DFT results

PBEsol run on CuSbS2 (Pnma) finished: unit cell volume = 320.0 Å³, number of atoms in the cell = 16, volume per atom = 20.00 Å³
r²SCAN run on Zr2As (I4/mcm) finished: volume of the conventional unit cell (Z = 4) = 238.1 Å³